First-principles data

According to EAM (force field), Co4Ag3Al (Cm) has a cell volume V of 225.8 Å³ and a number of formula units Z of 2. According to DFT-r2SCAN, Cu2NbVO6 (R3, #146) has a volume of the unit cell (hexagonal axes) of 317.5 Å³ and a number of formula units Z of 3.